Calculated properties

Compound, Space group, Case, Theory, Remark, Result
MgSeO4, #63, "Cl_O, Wyck. 8f, x/a = 0, y/b = 0.24, z/c = 0.04", r2SCAN with HSE06 band edges, -, transition level above valence band (+1/0) 2.67 eV; transition level below conduction band (+1/0) 2.67 eV; transition level above valence band (0/-1) 3.11 eV; transition level below conduction band (0/-1) 2.23 eV
IrScBiO6, #163, -, DFT-r2SCAN, -, "rms displacement at 298 K (O, c) 0.103 Å; rms displacement at 298 K (O, perpendicular to c) 0.088 Å"
MnZn2N3, #36, -, r2SCAN shifted to the HSE06 gap, -, refractive index at 589 nm (along a) 3.65; refractive index at 589 nm (along b) 3.39; refractive index at 589 nm (along c) 3.46
Ti2La2SiO9, #12, "V_Ti, Wyckoff position 4g (0, 0.24, 0)", r2SCAN with HSE06 band edges, -, transition level above valence band (+3/+2) 0.21 eV; transition level below conduction band (+3/+2) 4.05 eV; transition level above valence band (+2/+1) 1.03 eV; transition level below conduction band (+2/+1) 3.22 eV; transition level above valence band (+1/-1) 1.35 eV; transition level below conduction band (+1/-1) 2.90 eV
WAlCa2O6, #14, -, r2SCAN+U, -, bulk modulus 189 GPa
Sc8P3OS3, #166, -, DFT-r2SCAN, -, wavelength (dip in reflectance) 410 nm; reflectance (dip in reflectance) 27 %
AlGaAg2Se4, #82, "Ga_Ag, position 2a, x/a = 0, y/b = 0, z/c = 0", r2SCAN+rVV10 with HSE06 band edges, further charges may be stable, transition level above valence band (+2/+1) 1.01 eV; transition level below conduction band (+2/+1) 0.87 eV; transition level above valence band (+1/0) 1.10 eV; transition level below conduction band (+1/0) 0.78 eV
MgSbO2F, #11, -2% strain applied along the [001] axis, r2SCAN+rVV10, -, lattice constant a 4.727 Å; lattice constant b 3.921 Å; lattice constant c 7.045 Å; density 5.015 g/cm³; mean distance to the nearest neighbour 1.957 Å; shortest distance from Mg to its first shell of neighbours 1.881 Å
B1 TmSb, -, -, r2SCAN+rVV10, 4f levels left out, calculated band gap 0.00 eV
CuCs4Ge2O7, #2, -, r2SCAN+U, -, energy above hull 8 meV/atom; density 4.59 g/cm³
TaV3Mn4, Pmmm, -, DFT-r2SCAN, "may be wrong, to judge by measurements", Curie temperature 2400 K; mean field temperature 3380 K; Curie Weiss temperature -5890 K; magnon bandwidth 958 meV
Y4CaS4, #12, -, DFT-r2SCAN, -, interband ε2 (3 eV) 2.7; interband ε2 (5 eV) 4.0
Ge16Sb13Se34.1Te36.9 glass, -, -, r2SCAN+D3, a learned potential made the glass, formation energy -0.075 eV/atom
LaCa2Si6, #191, -, DFT-r2SCAN, -, field gradient Vzz (Ca) -0.13 ×10²¹ V/m²; field gradient's asymmetry (Ca) 0.00; quadrupole coupling size (Ca) 0.129 MHz; highest NQR line (Ca) 0.028 MHz; field gradient Vzz (La) 1.43 ×10²¹ V/m²; field gradient's asymmetry (La) 0.00
LaOBr(001) (P4/nmm)/Ti(0001) (P63/mmc) junction, -, -, r2SCAN+rVV10, this method missed its lab check, static permittivity of the film's bulk crystal along the normal 11.1; electronic permittivity of the film's bulk crystal along the normal 4.27
HfZrO4, Pc, "Sc on Hf's site next to a vacancy of O, an ordered alloy", DFT-HSE06, -, transition level above valence band (-1/-2) 5.32 eV; transition level below conduction band (-1/-2) 0.27 eV; transition level above valence band (-2/-3) 5.35 eV; transition level below conduction band (-2/-3) 0.23 eV
InNaS2, #156, -, DFT-PBEsol, doubtful, hole mass (harmonic mean over directions) 0.697 m_e
PtPdSrGe2, #129, -, DFT-r2SCAN, -, "electrons per atom (filled shells, Ge 4p) 3.0; band centre from the Fermi level (filled shells, Ge 4p) -3.32 eV"
C14H10CoN8O2, #12, -, r2SCAN+rVV10, -, energy above hull 367 meV/atom; cohesive energy 5.09 eV/atom; density 1.64 g/cm³
ZnPt2Pd9, #123, -, DFT-r2SCAN, -, "sizes of spin moments (with spin-orbit coupling, Pd) 0.15 μB; sizes of spin moments (with spin-orbit coupling, Pt) 0.18 μB; net spin moment (with spin-orbit coupling) 1.64 μB per formula unit"
Pd3MnO6, #65, -, DFT-PBEsol, -, formation energy -0.75 eV per atom
TaBO4, I41/amd, "neutral B vacancy, B-rich", DFT-r2SCAN, -, unrelaxed formation energy 12.29 eV; change of net moment 1 μB
Rb2SiTeSe2, #12, -, r2SCAN+rVV10, -, mean Bader charge (Rb) 0.81 e; mean Bader charge (Si) 1.83 e; mean Bader charge (Te) -0.91 e; mean Bader charge (Se) -1.27 e
BaTeO4, #60, -, DFT-HSE06, -, calculated band gap 4.22 eV
La5Bi4S, Immm, -, r2SCAN+rVV10, -, absorption of a small sphere in water (400 to 700 nm) 11 μm²/μm³; absorption of a small sphere in water (700 to 1350 nm) 3.9 μm²/μm³
NbBiBa2O6, #148, -, DFT-r2SCAN, -, electron mass (in the ab plane) 0.64 m_e; electron mass (along c) 0.61 m_e
AlZnSbTe, #156, -, r2SCAN+rVV10, -, volume 28.7 Å³ per atom
Si, #227, "migration of the B_Si–V_Si pair, diamond-cubic, neutral charge state, unpaired electrons: 1", DFT-HSE06, -, migration barrier (in all three dimensions) 2.56 eV; top of the highest hop in which the guest moves 2.56 eV
NbYSi, #129, -, DFT-PBEsol, -, density 5.75 g/cm³; energy above competing phases -12 meV/atom; states at Fermi level 0.65 per eV per atom
Cd3ZnS4, P-43m, Li on Cd's site, r2SCAN with HSE06 band edges, -, unpaired electrons (charge +1) 0.00; unpaired electrons (charge 0) 1; unpaired electrons (charge -1) 0.00
SnAg2Ca3, #164, -, DFT-r2SCAN, -, mean interband ε2 from 800 to 2500 nm 39
ZrHfSc6, #2, 2/2 superlattice, PET-OMAD-S (machine-learned potential), -, formation energy 0.00 eV per atom